Simulation summary

According to DFT (r2SCAN), monoclinic Y4Sc3S8 in C2/m, monoclinic has a plasma frequency of 4.18 eV, a rms Fermi velocity of 6.10 ×10⁵ m/s, a resistivity times mean free path of 18.4 ×10⁻¹⁶ Ω m², a lowest plasma frequency of 4.09 eV, a highest plasma frequency of 4.26 eV and a resistivity times mean free path along best axis of 17.8 ×10⁻¹⁶ Ω m². According to DFT (r2SCAN), tetragonal La4Mg3Zn in P4/mmm, tetragonal has a plasma frequency of 2.75 eV, a rms Fermi velocity of 2.87 ×10⁵ m/s, a resistivity times mean free path of 21.7 ×10⁻¹⁶ Ω m², a lowest plasma frequency of 2.35 eV, a highest plasma frequency of 2.92 eV and a resistivity times mean free path along best axis of 20.3 ×10⁻¹⁶ Ω m².